Computed values

| Compound | Symmetry | System | Method | Result |
|---|---|---|---|---|
| MgAuGa intermetallic | No. 189 | - | r2SCAN, harmonic | edge wavenumber ratio ν_high/ν_low for the first gap in the r2SCAN lattice vibration spectrum (1 in the absence of a gap) 1.17; zero-point vibrational energy (ZPVE) from the r2SCAN meta-GGA 25.8 meV/atom; phonon entropy at 298 K calculated with r2SCAN 117.3 J/(mol K) |
| Nb4SnC2 | Cmcm | element: Nb | r2SCAN, harmonic | edge wavenumber ratio ν_high/ν_low for the first gap in the r2SCAN lattice vibration spectrum (1 in the absence of a gap) 1.84; zero-point vibrational energy (ZPVE) from the r2SCAN meta-GGA 52.3 meV/atom; phonon entropy at 298 K calculated with r2SCAN 172.9 J/(mol K); centroid of the Nb-projected phonon DOS calculated with r2SCAN 185 1/cm; r²SCAN average force constant of niobium 222 N/m; RMS displacement of Nb along one axis at 0 K (r2SCAN) 0.0341 Å |
| FeB-type HfSi | - | - | r2SCAN, harmonic | edge wavenumber ratio ν_high/ν_low for the first gap in the r2SCAN lattice vibration spectrum (1 in the absence of a gap) 1.91; zero-point vibrational energy (ZPVE) from the r2SCAN meta-GGA 44.0 meV/atom; phonon entropy at 298 K calculated with r2SCAN 53.8 J/(mol K) |
| titanium aluminum boride Ti3AlB4 | No. 187 | - | r2SCAN+rVV10, harmonic | edge wavenumber ratio ν_high/ν_low for the first gap in the r2SCAN lattice vibration spectrum (1 in the absence of a gap) 1.29; zero-point vibrational energy (ZPVE) from the r2SCAN meta-GGA 89.4 meV/atom; phonon entropy at 298 K calculated with r2SCAN 102.4 J/(mol K) |